Calculated properties

HSE run on Rb2MnIr3O12 (R-3m, No. 166) finished: calculated direct gap Eg^dir = 1.03 eV
r2SCAN+rVV10 run on C12H12AgN5O5S (P-1, No. 2) finished: N 2p PDOS per atom integrated over occupied states = 3.1, mean energy of the filled nitrogen 2p states measured from the valence band edge = -5.55 eV, H 1s PDOS per atom integrated over occupied states = 0.6, mean energy of the filled hydrogen 1s states measured from the valence band edge = -6.79 eV, S 3p PDOS per atom integrated over occupied states = 3.7, mean energy of the filled sulfur 3p states measured from the valence band edge = -4.73 eV
r²SCAN run on Ba4Ta2O9 (P63/m), Ag substituting for Ta, 1 in 4 finished: substitutional energy = 12.85 eV
r2SCAN+rVV10 run on BaWO4(001) [I41/a]/Pb2ZrTiO6(110) [I4mm] [perovskite (100)] finished: W_sep = 1.23 J/m², d_min (film–substrate) = 2.24 angstrom, dipole-induced potential shift at the interface = -0.52 eV
r²SCAN run on RbNiO2 (Cmce, No. 64) finished: B0 = 45 GPa
HSE run on RbAg3Te2(001) surface (C2/m, No. 12), Rb-terminated, with Te beneath, from the bulk band edges finished: surface IP = 2.90 eV
MACE-MPA-0 (machine-learned potential) run on WPtCd (P4/nmm), +3% biaxial strain in the (001) plane, other dimensions held finished: wavenumber of the lowest-lying optical phonon at the Brillouin zone centre (negative if imaginary) = -37.25 1/cm
LDA run on InSbTe2 (R3m), Bi substituting for Te (site 1 of 2), 1 in 14 (remark: doubtful: it includes the strain energy of another functional's geometry) finished: substitutional energy = 0.25 eV
r²SCAN run on Sr3AlHO4(100) surface (I4/mcm, No. 140), Sr-terminated, with 2 O beneath, from the bulk band edges finished: surface IP = 4.16 eV
r²SCAN run on PrPtGa (Pnma, No. 62) finished: volume = 21.1 Å³/atom
r²SCAN run on SrZnOS (Cmc21) finished: energy separation between the two highest valence bands = 0.00 eV
r2SCAN+rVV10 with HSE06 band edges run on AlSb (F-43m, No. 216), C_Sb, in the growth that favours it most finished: formation energy in the 0 charge state with the Fermi level at the valence band maximum = 2.25 eV, formation energy in the -1 charge state with the Fermi level at the valence band maximum = 2.31 eV
r²SCAN run on NbP2 (C2/m) finished: volume = 16.1 Å³/atom
r²SCAN run on Mg3VIr4 (P4/mmm, No. 123) finished: AFM ordering temperature (TN) = 110 K, mean-field ordering temperature = 186 K, Curie–Weiss temperature = 186 K, bandwidth of the spin-wave dispersion = 266 meV
GGA-PBEsol run on AgAu5In4Sb4 (P-1) finished: volume = 23.5 Å³/atom
r²SCAN run on MoCo3Ni3 (Pmmn) (remark: the magnetic order is undecided) finished: largest site-resolved magnetic moment = 2.13 μB, Js = 0.81 T, abs((N_↑ − N_↓)/(N_↑ + N_↓)) at EF = 28 %
HSE run on Na2Cu2HfSe4 (C2/m) finished: calculated bandgap = 0.62 eV
r²SCAN run on Sc2NbSiO7 (Cm, No. 8), on the lattice of Sc2NbVO7 finished: wavenumber of the lowest-lying optical phonon at the Brillouin zone centre (negative if imaginary) = 64.39 1/cm
r2SCAN+rVV10 run on Mo3B2(201) [P4/mbm]/SrZrO3(110) [Pm-3m] finished: d_min (film–substrate) = 2.11 angstrom, dipole-induced potential shift at the interface = 1.75 eV
r2SCAN+U run on Ba3CrNb2O9 (P-3m1, No. 164) (remark: metallic, and in good metals electrons carry most of the heat) finished: bulk/shear modulus ratio = 1.67, longitudinal sound velocity = 6.88 km/s, transverse wave speed cT = 3.97 km/s, Debye sound velocity vD = 4.40 km/s, characteristic Debye temperature Θ = 553 K, minimum lattice thermal conductivity = 1.5 W m⁻¹ K⁻¹
r2SCAN+rVV10 run on SrAgP (P63/mmc, No. 194) finished: static k value = 20.8
HSE run on MgZrWO6 (P42nm, No. 102) finished: calculated direct gap Eg^dir = 3.86 eV, calculated electronic band gap Eg with SOC included = 3.83 eV, calculated minimum direct band gap with spin-orbit coupling = 3.83 eV
HSE run on Mo2RhPt (Pmmm, No. 47) (remark: doubtful: it includes the strain energy of another functional's geometry) finished: E_form = -0.28 eV per atom
r2SCAN+rVV10 with HSE06 band edges run on InAsSe3 (Cmc21, No. 36), V_In (remark: further charges may be stable) finished: ε(3+/+) − Ev = 0.08 eV, Ec − ε(3+/+) = 1.14 eV, ε(+/3−) − Ev = 0.40 eV, Ec − ε(+/3−) = 0.83 eV
r2SCAN+rVV10 run on Co2MnSi(111) [Fm-3m]/Li2S(111) [Fm-3m] (remark: this method failed a lab check: work of separation) finished: W_sep = 1.87 J/m²
r²SCAN run on Hf3Ni4As4 (Pm) finished: stiffness coefficient c46 = 0.6 GPa
MACE-MPA-0+D3(BJ) (machine-learned potential) run on Bi2GeO5 (Cmc21, No. 36) finished: E_form = -1.68 eV per atom
HSE run on TaMoSiC3 (P3m1, No. 156), Ge_C (next to 3 Mo and 1 Ta), 1 in 12 (remark: doubtful: the average over energy may be far from the value at the Fermi level itself, and can even change the other way) finished: DOS within ~0.4 eV of EF = 0.235 states/eV per atom
GGA-PBEsol run on chalcopyrite CuInS2, Na_In, 1 in 10 (remark: doubtful: the moment doesn't fit the electron count, so bands are partly filled on this k-mesh) finished: calculated highest occupied to lowest unoccupied eigenvalue gap = 0.000 eV
r2SCAN and r2SCAN+rVV10 run on Ba4As2O (I4mm) finished: ion-clamped dielectric constant = 7.64, phonon contribution to the static permittivity = 27.7, index of refraction (n) = 2.76, n_max − n_min = 0.056, R (below Eg) = 0.220, electronic polarizability volume = 37.4 Å³ per formula unit
PET-OMat-S (machine-learned potential) run on Ru4IrNi (P3m1, No. 156) finished: volume = 13.5 Å³/atom
r²SCAN run on La3Rh2Au2Ge4 (Immm) finished: crystallographic density Dx = 9.21 g/cm3